At the r2SCAN level, Pt4Cu3Ge (space group I4/mmm, tetragonal) shows a unit-cell volume (Z = 2) of 219.7 Å³. According to PET-OMat-S (machine-learned potential), Zr3Pd2Ni2Bi2P2 (space group Pm, monoclinic) has a unit cell volume of 204.3 Å³ and a number of atoms in the cell of 11. At the r2SCAN+rVV10 level, Mg4Co8Al3Si (space group Pm-3m, cubic) shows a conventional cell volume (Z = 1) of 188.6 Å³. According to r2SCAN+D3(BJ), InPS (space group C2/m) has a volume of the unit cell (12 atoms) of 298.8 Å³.